mBEEF run on Ta5MoSi2 (space group P-4m2) finished: reflectivity at 589 nm = 56.00 %, index of refraction at 589 nm = 3.918, k at 589 nm = 3.381, index of refraction at 193 nm = 1.882, k at 193 nm = 2.720
r2SCAN meta-GGA run on ordered Hf₀.₅Zr₀.₅RhPdAg (space group Pmmm, no. 47), 1/1 superlattice finished: reflectivity at 589 nm = 60.35 %, index of refraction at 589 nm = 5.680, k at 589 nm = 3.561, index of refraction at 193 nm = 1.157, k at 193 nm = 1.994